{"formula": "trigonal VPbGe (vanadium lead germanide)", "sg": "P3112, no. 151", "xc": "PBEsol+SOC", "density of states within about 0.2 eV of the Fermi level [states/eV per atom]": 0.721, "largest spin moment on one atom [μB]": 0.407, "largest orbital moment on one atom, in size [μB]": 0.003}
{"formula": "tetragonal SrAg4 intermetallic", "sg": "I4/mmm, no. 139", "case": "(100)-oriented surface, 4.3 Å thick layer", "xc": "DFT-r2SCAN", "remark": "doubtful", "density of states within about 0.2 eV of the Fermi level [states/eV per atom]": 0.159}
{"formula": "tetragonal CdZnPb2Sb4 (cadmium zinc lead antimonide)", "sg": "I-4, no. 82", "xc": "DFT-r2SCAN", "density of states within about 0.2 eV of the Fermi level [states/eV per atom]": 0.087}
{"formula": "Ti3WRu4", "sg": "Pmmm", "xc": "DFT-r2SCAN", "density of states within about 0.2 eV of the Fermi level [states/eV per atom]": 0.798}
{"formula": "rhombohedral Ni3InSnSe2 (nickel indium tin selenide)", "sg": "R-3m, no. 166", "xc": "DFT-PBEsol", "density of states within about 0.2 eV of the Fermi level [states/eV per atom]": 0.539, "shear modulus (Hill average) [GPa]": 39.69, "Young's modulus (Hill average) [GPa]": 103.8, "elastic constant C11 [GPa]": 132.2, "elastic constant C12 [GPa]": 62.18, "elastic constant C13 [GPa]": 61.87}
{"formula": "AgZn5", "sg": "Cmmm", "case": "-1.2% biaxial strain in the (001) plane", "xc": "DFT-PBEsol", "density of states within about 0.2 eV of the Fermi level [states/eV per atom]": 0.294, "mean in-plane stress, positive in tension [GPa]": -1.829}
{"formula": "Zr4MoCo", "sg": "I422", "case": "on the lattice of Zr4FeCo", "xc": "DFT-PBEsol", "density of states within about 0.2 eV of the Fermi level [states/eV per atom]": 1.154}
{"formula": "tetragonal MnPt3Ni4 intermetallic", "sg": "P4/mmm, no. 123", "case": "(001)-plane biaxial strain: -0.5%", "xc": "DFT-PBEsol", "remark": "not the ground state", "density of states within about 0.2 eV of the Fermi level [states/eV per atom]": 1.447, "spin polarisation near the Fermi level [%]": -21.23, "largest spin moment on one atom [μB]": 3.314, "magnetocrystalline anisotropy (positive for an easy axis) [meV/atom]": 0.263, "magnetocrystalline anisotropy per volume (positive for an easy axis) [MJ/m³]": 3.363, "orbital moment of the most magnetic element [μB]": 0.006}
{"formula": "hexagonal TaNiAl intermetallic", "sg": "P-6m2, no. 187", "case": "fixed TaNiGa cell", "xc": "DFT (LDA)", "density of states within about 0.2 eV of the Fermi level [states/eV per atom]": 0.791, "mean Fermi velocity [10⁵ m/s]": 2.343, "largest spin moment on one atom [μB]": 0.000}
{"formula": "Pt2Cu3", "sg": "R-3m", "xc": "DFT-PBEsol", "density of states within about 0.2 eV of the Fermi level [states/eV per atom]": 0.371}
{"formula": "tetragonal V2CrCo intermetallic", "sg": "P4/mmm, no. 123", "case": "(110)-oriented surface, 6.1 Å thick layer", "xc": "DFT-PBEsol", "density of states within about 0.2 eV of the Fermi level [states/eV per atom]": 1.272, "spin polarisation near the Fermi level [%]": -16.73, "largest spin moment on one atom [μB]": 0.615}
{"formula": "rhombohedral PdNi2Ge4 (palladium nickel germanide)", "sg": "R-3m, no. 166", "case": "(0001)-plane biaxial strain: +1.5%", "xc": "vdW-DF-C09", "density of states within about 0.2 eV of the Fermi level [states/eV per atom]": 0.353}
{"formula": "orthorhombic WCoPt intermetallic", "sg": "Imm2, no. 44", "case": "(010)-oriented surface, 9.2 Å thick layer", "xc": "mBEEF", "density of states within about 0.2 eV of the Fermi level [states/eV per atom]": 0.850, "spin polarisation near the Fermi level [%]": -21.01, "largest spin moment on one atom [μB]": 1.877}
{"formula": "rhombohedral AlZn3 intermetallic", "sg": "R-3m, no. 166", "case": "+3% equibiaxial strain in (0001), other strain components zero", "xc": "DFT-HSE06", "remark": "doubtful: it relaxed to a cell whose proportions differ from the given one's by over 8%", "density of states within about 0.2 eV of the Fermi level [states/eV per atom]": 0.251, "mean Fermi velocity [10⁵ m/s]": 15.11, "energy relative to the unstrained cell [meV/atom]": 13.51, "mean in-plane stress, positive in tension [GPa]": 4.207}
{"formula": "monoclinic Ti8ZnSb2 (titanium zinc antimonide)", "sg": "C2/m, no. 12", "case": "(001)-oriented surface, 6.4 Å thick layer", "xc": "DFT-r2SCAN", "density of states within about 0.2 eV of the Fermi level [states/eV per atom]": 1.689}
{"formula": "cubic Ti3Sn intermetallic", "sg": "Pm-3m, no. 221", "case": "(001)-plane biaxial strain: -0.8%", "xc": "WC", "remark": "doubtful: the average over energy may be far from the value at the Fermi level itself, and can even change the other way", "density of states within about 0.2 eV of the Fermi level [states/eV per atom]": 1.479}